Computed values

[r²SCAN] Cs3YF6 (space group No. 139): electron density-of-states effective mass = 0.52 mₑ, effective density of states in the conduction band at 300 K = 9.5e+18 cm⁻³, energy separation to the next conduction band = 1.25 eV, m_h = 2.5 mₑ, m_dh* = 18 mₑ, hole effective density of states (Nv) at 300 K = 1.9e+21 cm⁻³